crystal; symmetry; system; method; result; lab value
Mo2Si3C5; R3m; -1% uniaxial deformation along [0001]; r²SCAN; lowest optical phonon frequency at Γ (imaginary shown as negative) 78.18 cm^-1; -
Ta2TiVO8; Cmmm; -; PET-OMat-S (machine-learned potential); lowest optical phonon frequency at Γ (imaginary shown as negative) 44.41 cm^-1; -
TiPSe; Immm; -; PET-OMat-S (machine-learned potential); lowest optical phonon frequency at Γ (imaginary shown as negative) 129.7 cm^-1; -
Ta6C5; C2/m; -; GGA-PBEsol; "lowest optical phonon frequency at Γ (imaginary shown as negative) 124.2 cm^-1; electron-phonon coupling constant λ 0.477; electronic MFP λ_e (T = 300 K) 6.247 nm"; -
Cd2ZnSTe2; I-4m2; -; r²SCAN; "lowest optical phonon frequency at Γ (imaginary shown as negative) 43.91 cm^-1; Tr(κ_L)/3 at room temperature 7.386 W/mK; lattice thermal conductivity κ_⊥ (normal to c) at room temperature 8.300 W/mK; average lattice thermal conductivity of the isotopically pure crystal at room temperature 7.595 W/mK"; -
GeZr2S3Se3; P3m1; under biaxial strain of +1.5% in the (10-10) plane; rVV10; lowest optical phonon frequency at Γ (imaginary shown as negative) 18.43 cm^-1; -
Ta5Sn; Cmmm; -; PET-OMAD-S (machine-learned potential); lowest optical phonon frequency at Γ (imaginary shown as negative) 64.94 cm^-1; -
V6ZnAu; Pm-3; -; MACE-MPA-0 (machine-learned potential); lowest optical phonon frequency at Γ (imaginary shown as negative) 72.73 cm^-1; -
NaH2N; P-421m; -; rVV10; lowest optical phonon frequency at Γ (imaginary shown as negative) 136.1 cm^-1; -
Rb2AgTlI4; P2/m; keeping the Rb2KTlI4 lattice; r²SCAN; lowest optical phonon frequency at Γ (imaginary shown as negative) -37.05 cm^-1; -
MgYPt2; Fm-3m; -; HSE; lowest optical phonon frequency at Γ (imaginary shown as negative) 64.21 cm^-1; -
Cd3ZnSe4; I-42m; -; HSE; lowest optical phonon frequency at Γ (imaginary shown as negative) 50.18 cm^-1; -
Ge6S5Se; C2/m; -; DFT-LDA; lowest optical phonon frequency at Γ (imaginary shown as negative) -109.3 cm^-1; -
SiO2; P21/c; under biaxial strain of -1.5% in the (100) plane; r²SCAN; "lowest optical phonon frequency at Γ (imaginary shown as negative) 35.96 cm^-1; mean high-frequency relative permittivity 2.201; direction-averaged n(0) 1.483"; "unstrained SiO2 (amorphous, fused silica glass): refractive index = 1.458 (at 589 nm); unstrained SiO2 (phase not stated): electronic permittivity = 2.3 (from n squared)"
BaSr5SSe3Te2; Cm; -2.4% uniaxial strain along [100]; r²SCAN; lowest optical phonon frequency at Γ (imaginary shown as negative) 50.24 cm^-1; -
KRbAl2Se4; Pm; -; PET-OMAD-S (machine-learned potential); lowest optical phonon frequency at Γ (imaginary shown as negative) 21.17 cm^-1; -
YAlO3; R32; -; PET-OMAD-S (machine-learned potential); "lowest optical phonon frequency at Γ (imaginary shown as negative) 116.4 cm^-1; Tr(κ_L)/3 at room temperature 3.536 W/mK; lattice thermal conductivity κ_⊥ (normal to c) at room temperature 3.868 W/mK; c-axis phonon thermal conductivity κ_ph at room temperature 2.871 W/mK; average lattice thermal conductivity of the isotopically pure crystal at room temperature 3.536 W/mK"; YAlO3 (orthorhombic, Pnma): thermal conductivity = 11 W/(m K), thermal conductivity = 11 W/(m K) (single crystal, 300 K, undoped)
Ag3AuTeSe; R3; under biaxial strain of +0.8% in the (0001) plane; PET-MAD-S 1.6 (machine-learned potential); lowest optical phonon frequency at Γ (imaginary shown as negative) 42.05 cm^-1; -
ilmenite-type NaMnCl3; -; under biaxial strain of -1.5% in the (11-20) plane; SevenNet-l3i5 (machine-learned potential); lowest optical phonon frequency at Γ (imaginary shown as negative) 79.34 cm^-1; -
Mg2Hg2S3Se; R3m; keeping the Mg2Cd2S3Se lattice; HSE; lowest optical phonon frequency at Γ (imaginary shown as negative) 22.33 cm^-1; -
LaLuTa2O8; C2; -; MACE-MPA-0 (machine-learned potential); lowest optical phonon frequency at Γ (imaginary shown as negative) 86.71 cm^-1; -
In5Al2P4As3; R3m; +0.8% biaxial strain in the (0001) plane; HSE; lowest optical phonon frequency at Γ (imaginary shown as negative) 31.42 cm^-1; -
Ir2In2B; Immm; -; HSE; lowest optical phonon frequency at Γ (imaginary shown as negative) 82.94 cm^-1; -
Ga3SbAs2; I-4m2; -; PET-OMat-S+D3(BJ) (machine-learned potential); "lowest optical phonon frequency at Γ (imaginary shown as negative) 55.82 cm^-1; Tr(κ_L)/3 at room temperature 18.02 W/mK; lattice thermal conductivity κ_⊥ (normal to c) at room temperature 19.89 W/mK; c-axis phonon thermal conductivity κ_ph at room temperature 14.27 W/mK; average lattice thermal conductivity of the isotopically pure crystal at room temperature 18.33 W/mK"; -